PBEsol predicts that Co6AlGaSi4 (P6/mmm) (remark: doubtful) has a net magnetization of 0.1 μ_B/atom.

r²SCAN+rVV10 predicts that non-crystalline Al<sub>0.55</sub>Si<sub>0.45</sub>O<sub>1.05</sub>N<sub>0.45</sub> (remark: a learned potential made the glass) has a constant-volume specific heat (harmonic approximation, 500 K) of 0.989 J g⁻¹ K⁻¹ and a constant-volume specific heat (harmonic approximation, 600 K) of 1.05 J g⁻¹ K⁻¹.

PBEsol gives Y<sub>2</sub>MnRe<sub>3</sub>Al<sub>4</sub>C<sub>2</sub> (Fmmm) (remark: without LO-TO splitting) a highest Γ-point phonon frequency of 834 cm⁻¹.

r²SCAN+U predicts that the sodium thallium cerium iodide Na<sub>2</sub>TlCeI<sub>6</sub> (R3) has a calculated band gap of 2.1 eV.

optB86b-vdW predicts that NbCo<sub>3</sub> intermetallic (P6<sub>3</sub>mc) has an E<sub>form</sub> of -0.1 eV atom⁻¹. When NbCo3 (phase not stated) is measured, the formation enthalpy is -14.1 kcal/mol (298 K).

r²SCAN+rVV10 gives the sodium gold hafnium telluride NaAu<sub>3</sub>HfTe<sub>4</sub> (P-43m) a Te 5p orbital occupancy per atom of 4.5 and a centroid of the occupied Te 5p PDOS (E<sub>VBM</sub> = 0) of -3.04 eV.

r2SCAN predicts that the calcium copper aluminum silicide Ca<sub>3</sub>CuAl<sub>3</sub>Si<sub>2</sub> (P-62m) has a zz component of the Si electric-field-gradient tensor in its principal axis system of -5.08 ×10²¹ V/m² and a (V<sub>xx</sub> − V<sub>yy</sub>)/V<sub>zz</sub> at the Si site of 0.00.

HSE06 gives Ca<sub>2</sub>Mg<sub>3</sub>CdNiS<sub>7</sub> (R3m) a calculated direct band gap of 3.07 eV, a theoretical density of 3.43 g/cm3 and a decomposition energy ΔE<sub>d</sub> (compound minus competing phases) of 70 meV per atom.

PET-OMat-S (machine-learned potential) gives MnFePdNi9 (P4mm) a single-crystal elastic constant C44 of 120.7 GPa, a ν<sub>H</sub> of 0.293, a longitudinal sound velocity v<sub>l</sub> (polycrystalline) of 5.737 km/s, an aggregate shear-wave velocity V<sub>S</sub> of 3.105 km/s and an elastic-constant Debye temperature T<sub>D</sub> of 457.9 K.

HSE06 predicts that the scandium indium oxide Sc<sub>4</sub>In<sub>2</sub>O<sub>9</sub> (P-3c1) has an E<sub>form</sub> of -3.0 eV atom⁻¹.

r²SCAN+U+rVV10 predicts that the potassium lead cobalt bromide KPbCoBr<sub>5</sub> (C2/c) has a maximum sphere-projected spin moment of 2.61 Bohr magnetons.

r²SCAN+rVV10 predicts that C7H3OClF2 (P-1) has a nearest-neighbour C–H distance of 1.08 Å, a nearest-neighbour C–O distance of 1.19 Å, a nearest-neighbour C–F distance of 1.33 Å, a smallest carbon–carbon separation d<sub>min</sub> of 1.38 Å and a nearest-neighbour C–Cl distance of 1.80 Å.

r²SCAN+rVV10 gives CoZrSe (P4/nmm) (no spin) a theoretical density of 7.07 g/cm3, a cohesive energy of 5.15 eV atom⁻¹ and a D(E<sub>F</sub>) of 0.828 per eV per atom.

r²SCAN + SOC predicts that the barium zinc zirconium sulfide Ba<sub>2</sub>ZnZrS<sub>5</sub> (Cmc2<sub>1</sub>) (remark: The undoped crystal's own electrons and holes change the coefficient by 10 μV/K or more up to 10¹⁸ per cm³ at 900 K, and the second set's often at heavier doping and lower temperature too. Those values hang on the gap, and on giving electrons and holes the same relaxation time. r2SCAN usually makes a gap too narrow. HSE06 gives these bands a gap of 1.78 eV) has an a-axis Seebeck coefficient α<sub>a</sub> (undoped, T = 600 K) of -805 μV/K, an a-axis Seebeck coefficient α<sub>a</sub> (undoped, T = 900 K) of -576 μV/K, an undoped thermopower at 600 K with ∇T along b of 783 μV/K and an undoped thermopower at 900 K with ∇T along b of 621 μV/K.

r2SCAN gives Sc<sub>3</sub>Au intermetallic (Immm) an interband ε<sub>2</sub> at 0.5 eV of 53, an interband ε<sub>2</sub> at 0.75 eV of 51, an interband ε<sub>2</sub> at 1 eV of 35, an interband ε<sub>2</sub> at 1.25 eV of 22, an interband ε<sub>2</sub> at 1.5 eV of 18 and an interband ε<sub>2</sub> at 2 eV of 13.

r²SCAN+U gives the cesium rubidium vanadium fluoride Cs<sub>2</sub>RbV<sub>3</sub>F<sub>12</sub> (P-1) (absolute temperature 300 K) a median heat-carrier speed in the least thermally conductive direction of 1.3 km/s and a κ-weighted median phonon lifetime for transport along the least conductive direction of 2.3 ps.

r2SCAN predicts that La<sub>3</sub>In<sub>2</sub>Al<sub>4</sub> intermetallic (C2/m) has a C44 of 50.4 GPa, a C55 of 39.5 GPa, a C66 of 49.7 GPa, a C15 of -17.4 GPa, a C25 of -3.6 GPa and a C35 of -15.3 GPa.

PBEsol gives ZrPtGa intermetallic (P6<sub>3</sub>/mmc) (+1.5% strain applied along the [11-20] axis) a calculated band gap of 0.0 eV.

r2SCAN predicts that ordered PbS<sub>0.5</sub>Se<sub>0.5</sub> (I4<sub>1</sub>/amd) has an average volume per atom of 28 A^3/atom.

r2SCAN predicts that Rh<sub>3</sub>In intermetallic (P6<sub>3</sub>/mmc) has an E<sub>form</sub> of -0.2 eV atom⁻¹.

EAM (force field) gives WPd<sub>2</sub>Ag intermetallic (P4/mmm) a single-crystal elastic constant C44 of 49.07 GPa, a ν<sub>H</sub> of 0.381, a longitudinal sound velocity v<sub>l</sub> (polycrystalline) of 3.663 km/s, an aggregate shear-wave velocity V<sub>S</sub> of 1.607 km/s and an elastic-constant Debye temperature T<sub>D</sub> of 212.6 K.

r2SCAN predicts that Tb2PtAl6Si4 (R-3m) has an optical reflectivity R at 450 nm of 45 %, an optical reflectivity R at 550 nm of 53 %, an optical reflectivity R at 633 nm of 54 % and an optical reflectivity R at 650 nm of 53 %.

r2SCAN gives the calcium palladium tin phosphide CaPd<sub>4</sub>SnP<sub>2</sub> (P4/mmm) a width of the photon-energy range with hyperbolic dispersion of 0.00 eV and an average imaginary part of the interband relative permittivity (800–2500 nm) of 24.

r2SCAN gives Sr<sub>4</sub>Pd<sub>2</sub>Al<sub>3</sub> intermetallic (C2/m) an interband ε<sub>2</sub> at 3 eV of 5.3 and an interband ε<sub>2</sub> at 5 eV of 3.5.